Computed values

DFT-PBEsol predicts that Hf2RuN (Immm) has a lowest optical phonon at the zone centre (negative if imaginary) of 71.53 cm⁻¹.
DFT-r2SCAN predicts that the (310) surface of hafnium niobium oxide HfNbO4 (I41md) (terminated by 2 O over 2 O, HfNb and 2 O, from the bulk band edges) has a surface electron affinity of 3.77 eV.
PBEsol + SOC gives ThNiSi (thorium nickel silicide) (I4$_{1}$md, no. 109) a plasma energy of 2.9 eV, a root mean square Fermi speed of 0.25 ×10⁶ m/s, a coupling weighted logarithmic mean phonon energy of 13 meV, a coupling weighted root mean square phonon energy of 18 meV, a lambda times mean square phonon energy of 210 meV² and a phonon energy below which half of lambda lies of 11 meV.
DFT-r2SCAN gives intermetallic ScCdAu$_{4}$ (F-43m, no. 216) a volume of 19.2 Å³ per atom.
DFT-r2SCAN gives intermetallic La$_{3}$Mg$_{4}$Pt$_{4}$ (Immm, no. 71) a colour CIELAB (L*) of 78, a colour CIELAB (a*) of 4, a colour CIELAB (b*) of 8 and a colour CIELAB (C*) of 9.
DFT (LDA) gives Sr2HgGe (P4/mmm) (P4/mmm order with 33% unlike pairs) (remark: doubtful) an energy relative to the Fm-3m order of 60.25 meV/atom.
DFT-r2SCAN gives PdAsS (Pmn2$_{1}$, no. 31) a mean interband ε2 from 800 to 2500 nm of 20.
DFT-r2SCAN predicts that CdSiP2 (I-42d) (+3.6% uniaxial strain along [110]) has a lowest optical phonon at the zone centre (negative if imaginary) of 68.51 cm⁻¹, a mean electronic relative permittivity of 9.698 and a long-wavelength refractive index (mean over directions) of 3.114. Experimentally, unstrained CdSiP2 (I-42d) has a refractive index of 3.379 (at 632.8 nm, along c, 300 K).
DFT-HSE06 gives a neutral Sc vacancy in Sc2ZrIr9 (P4/mmm) (24-atom cell) a density of states within about 0.4 eV of the Fermi level of 0.604 states/eV per atom.
r2SCAN+rVV10 gives NaAc2PaSe6 (R3) a mean Bader charge (Na) of 0.85 e, a mean Bader charge (Ac) of 2.06 e, a mean Bader charge (Pa) of 2.19 e and a mean Bader charge (Se) of -1.19 e.
DFT-r2SCAN gives AgTaSe3 (Cmcm) a mean Bader basin volume (Ag) of 21.8 Å³, a mean Bader basin volume (Ta) of 13.2 Å³ and a mean Bader basin volume (Se) of 24.0 Å³.
DFT-r2SCAN gives RbThReN$_{4}$ (rubidium thorium rhenium nitride) (P2$_{1}$/m, no. 11) an energy above hull of 8 meV/atom, a cohesive energy of 5.67 eV/atom, a density of 6.52 g/cm³ and a formation energy with spin-orbit coupling of -0.891 eV/atom.